Simulation summary

MgZnS2 in P3m1 was studied in r2SCAN meta-GGA, where its vibrational entropy at 50 K equals 10.0 J/(mol K), its vibrational entropy at 100 K equals 32.8 J/(mol K), its vibrational entropy at 200 K equals 76.4 J/(mol K), its vibrational entropy at 298 K equals 110.0 J/(mol K), its vibrational entropy at 600 K equals 175.2 J/(mol K) and its vibrational entropy at 1000 K equals 225.2 J/(mol K).

Within r2SCAN meta-GGA, orthorhombic BiGa2RuO8 in Cmmm is found to have an isochoric molar heat capacity at 50 K of 28 J/(mol K), an isochoric molar heat capacity at 100 K of 84 J/(mol K), an isochoric molar heat capacity at 200 K of 174 J/(mol K), an isochoric molar heat capacity at 298 K of 224 J/(mol K), an isochoric molar heat capacity at 600 K of 276 J/(mol K) and an isochoric molar heat capacity at 1000 K of 290 J/(mol K).

Within r2SCAN meta-GGA, monoclinic Ca6As2NS in P2_1/c is found to have an E_above_hull of 95 meV atom⁻¹, an energy of cohesion of 3.99 eV/atom, a D(E_F) of 0.20 per eV per atom, a Sommerfeld constant without mass enhancement of 4.8 mJ/(mol K²) and a crystallographic density D_x of 2.98 g/cm3.

the tetragonal manganese mononitride(110) surface (MnN) in I4/m (15.8 Å film) was studied in PBEsol+DMFT, where its Sommerfeld coefficient γ equals 6.252 mJ/(mol K²).

Nb3Co2Cu in P-3m1 was studied in PBEsol+DMFT, where its Sommerfeld coefficient γ equals 14.598 mJ/(mol K²).

orthorhombic ZrPt2Cu in Pmmn was studied in r2SCAN meta-GGA, where its E_above_hull equals 0.0 meV atom⁻¹, its energy of cohesion equals 6.13 eV/atom, its D(E_F) equals 0.35 per eV per atom, its Sommerfeld constant without mass enhancement equals 3.32 mJ/(mol K²), its crystallographic density D_x equals 14.4 g/cm3 and its formation energy per atom including spin-orbit coupling equals -0.876 eV/atom.

La2Co2Ge in C2/c was studied in r2SCAN meta-GGA, where its E_above_hull equals 198 meV atom⁻¹, its energy of cohesion equals 4.51 eV/atom, its D(E_F) equals 0.64 per eV per atom, its Sommerfeld constant without mass enhancement equals 7.55 mJ/(mol K²) and its crystallographic density D_x equals 7.58 g/cm3.

Within r2SCAN meta-GGA, orthorhombic Ti3Ni2Cu in Cmmm is found to have an E_above_hull of 74 meV atom⁻¹, an energy of cohesion of 4.78 eV/atom, a D(E_F) of 1.03 per eV per atom, a Sommerfeld constant without mass enhancement of 14.58 mJ/(mol K²) and a crystallographic density D_x of 6.54 g/cm3.

Within r2SCAN meta-GGA, tetragonal SrIrAl5 in P4/mmm is found to have an E_above_hull of 141 meV atom⁻¹, an energy of cohesion of 4.27 eV/atom, a D(E_F) of 0.28 per eV per atom, a Sommerfeld constant without mass enhancement of 4.55 mJ/(mol K²), a crystallographic density D_x of 5.09 g/cm3 and a formation energy per atom including spin-orbit coupling of -0.424 eV/atom.

tetragonal AgMg2InTe4 in I-42m was studied in r²SCAN+rVV10, where its vibrational entropy at 50 K equals 71.2 J/(mol K), its vibrational entropy at 100 K equals 152.8 J/(mol K), its vibrational entropy at 200 K equals 268.0 J/(mol K), its vibrational entropy at 298 K equals 342.4 J/(mol K), its vibrational entropy at 600 K equals 478.4 J/(mol K) and its vibrational entropy at 1000 K equals 580.0 J/(mol K).

monoclinic TaNi2Te2Se in P2_1/m was studied in r²SCAN+rVV10, where its E_above_hull equals 18 meV atom⁻¹, its energy of cohesion equals 4.77 eV/atom, its D(E_F) equals 0.50 per eV per atom, its Sommerfeld constant without mass enhancement equals 7.02 mJ/(mol K²), its crystallographic density D_x equals 8.10 g/cm3 and its formation energy per atom including spin-orbit coupling equals -0.452 eV/atom.

rhombohedral Ba2Pd2Al in R-3m was studied in r²SCAN+rVV10, where its E_above_hull equals 11 meV atom⁻¹, its energy of cohesion equals 4.02 eV/atom, its D(E_F) equals 0.53 per eV per atom, its Sommerfeld constant without mass enhancement equals 6.20 mJ/(mol K²) and its crystallographic density D_x equals 5.36 g/cm3.

Within r²SCAN+rVV10, rhombohedral indium(II) sulfide (InS) in R-3m is found to have a vibrational entropy at 50 K of 10.8 J/(mol K), a vibrational entropy at 100 K of 26.2 J/(mol K), a vibrational entropy at 200 K of 51.4 J/(mol K), a vibrational entropy at 298 K of 69.0 J/(mol K), a vibrational entropy at 600 K of 102.4 J/(mol K) and a vibrational entropy at 1000 K of 127.6 J/(mol K). Experiment gives InS (Pnnm) a standard entropy of 67 J/(mol K) (298.15 K).

Within PBEsol+DMFT, Ti6CrSb2 in Amm2 is found to have a Sommerfeld coefficient γ of 23.832 mJ/(mol K²).

Ti2Ag in I4/mmm (-1.5% uniaxial strain along [001]) was studied in PBEsol+DMFT, where its Sommerfeld coefficient γ equals 4.323 mJ/(mol K²).

Within PBEsol+DMFT, monoclinic La2Pd2Au3 in C2/m (+0.75% biaxial strain in the (010) plane) is found to have a Sommerfeld coefficient γ of 6.538 mJ/(mol K²).

Within r2SCAN meta-GGA, tetragonal EuCuGa3 in I4mm is found to have an E_above_hull of 0.0 meV atom⁻¹, an energy of cohesion of 3.41 eV/atom, a D(E_F) of 0.52 per eV per atom, a Sommerfeld constant without mass enhancement of 6.15 mJ/(mol K²) and a crystallographic density D_x of 7.53 g/cm3.

monoclinic Mg3Sc4Se8 in C2/m was studied in r2SCAN meta-GGA, where its E_above_hull equals 50 meV atom⁻¹, its energy of cohesion equals 4.47 eV/atom, its D(E_F) equals 0.27 per eV per atom, its Sommerfeld constant without mass enhancement equals 9.4 mJ/(mol K²) and its crystallographic density D_x equals 4.53 g/cm3.

Within r2SCAN meta-GGA, alpha-SrCN2 in Pnma is found to have an isochoric molar heat capacity at 50 K of 15.6 J/(mol K), an isochoric molar heat capacity at 100 K of 38.0 J/(mol K), an isochoric molar heat capacity at 200 K of 59.6 J/(mol K), an isochoric molar heat capacity at 298 K of 69.6 J/(mol K), an isochoric molar heat capacity at 600 K of 84.0 J/(mol K) and an isochoric molar heat capacity at 1000 K of 92.0 J/(mol K).

quadruple perovskite CaCu3Mn4O12 was studied in r²SCAN+U, where its vibrational entropy at 50 K equals 8 J/(mol K), its vibrational entropy at 100 K equals 54 J/(mol K), its vibrational entropy at 200 K equals 190 J/(mol K), its vibrational entropy at 298 K equals 322 J/(mol K), its vibrational entropy at 600 K equals 616 J/(mol K) and its vibrational entropy at 1000 K equals 858 J/(mol K).

Within r2SCAN meta-GGA, Zr4CN3 in R-3m is found to have an E_above_hull of 14 meV atom⁻¹, an energy of cohesion of 7.32 eV/atom, a D(E_F) of 0.29 per eV per atom, a Sommerfeld constant without mass enhancement of 5.52 mJ/(mol K²) and a crystallographic density D_x of 7.05 g/cm3.

rhombohedral InZr4S8 in R-3m was studied in r²SCAN+rVV10, where its E_above_hull equals 26 meV atom⁻¹, its energy of cohesion equals 5.58 eV/atom, its D(E_F) equals 0.30 per eV per atom, its Sommerfeld constant without mass enhancement equals 9.1 mJ/(mol K²) and its crystallographic density D_x equals 3.78 g/cm3.

orthorhombic ErNiGa4 in Cmcm was studied in r2SCAN meta-GGA, where its E_above_hull equals 7 meV atom⁻¹, its D(E_F) equals 0.29 per eV per atom, its Sommerfeld constant without mass enhancement equals 4.08 mJ/(mol K²) and its crystallographic density D_x equals 8.46 g/cm3.

Ca2SnO4 in Imma was studied in r2SCAN meta-GGA, where its vibrational entropy at 50 K equals 7.0 J/(mol K), its vibrational entropy at 100 K equals 28.7 J/(mol K), its vibrational entropy at 200 K equals 84.7 J/(mol K), its vibrational entropy at 298 K equals 135.1 J/(mol K), its vibrational entropy at 600 K equals 242.9 J/(mol K) and its vibrational entropy at 1000 K equals 328.3 J/(mol K). Measurements on Ca2SnO4 (Pbam) find a standard entropy of 128.3 J/(mol K) (298 K).

tetragonal MoIr in P4/mmm was studied in PBEsol+DMFT, where its Sommerfeld coefficient γ equals 2.708 mJ/(mol K²).

Within r2SCAN meta-GGA, orthorhombic Mg3Ni4P4 in Immm is found to have an E_above_hull of 48 meV atom⁻¹, an energy of cohesion of 4.00 eV/atom, a D(E_F) of 0.40 per eV per atom, a Sommerfeld constant without mass enhancement of 10.2 mJ/(mol K²) and a crystallographic density D_x of 4.95 g/cm3.

Within PBEsol+DMFT, tetragonal TiTaSb in I4/mmm is found to have a Sommerfeld coefficient γ of 4.965 mJ/(mol K²).

B1 chromium monocarbide (CrC) (+1.6% biaxial strain in the (110) plane, other dimensions held) was studied in PBEsol+DMFT, where its Sommerfeld coefficient γ equals 11.444 mJ/(mol K²).

tetragonal RuRhNi3Al5 in P4mm was studied in PBEsol+DMFT, where its Sommerfeld coefficient γ equals 11.83 mJ/(mol K²).

Within r2SCAN meta-GGA, W4Rh5Cu in Pmmm is found to have an E_above_hull of 72 meV atom⁻¹, an energy of cohesion of 6.42 eV/atom, a D(E_F) of 0.60 per eV per atom, a Sommerfeld constant without mass enhancement of 14.2 mJ/(mol K²), a crystallographic density D_x of 15.26 g/cm3 and a formation energy per atom including spin-orbit coupling of -0.114 eV/atom.

Within r²SCAN+U, quasi-harmonic to first order, at constant pressure, with the electrons' part, if any, monoclinic Li2VF5 in C2/c is found to have a C_p(300 K) from r2SCAN+U of 168.0 J/(mol K).

monoclinic La4NiSn2 in P2_1/m was studied in r2SCAN meta-GGA, where its E_above_hull equals 71 meV atom⁻¹, its energy of cohesion equals 4.48 eV/atom, its D(E_F) equals 0.60 per eV per atom, its Sommerfeld constant without mass enhancement equals 9.94 mJ/(mol K²), its crystallographic density D_x equals 6.44 g/cm3 and its formation energy per atom including spin-orbit coupling equals -0.642 eV/atom.